formula & space group & case & theory & remark & result \\
\hline
monoclinic K₃Al₂As₃ & P2₁/m & Mn_Al center & r²SCAN+rVV10 with HSE06 band edges & - & unpaired electron count at charge +1 3; unpaired electron count at charge 0 4; unpaired electron count at charge -1 5 \\
hexagonal Rb₂ThF₆ & P-62m & Y_Th center & r²SCAN with HSE06 band edges & further charges may be stable & unpaired electron count at charge 0 1; unpaired electron count at charge -1 0.00 \\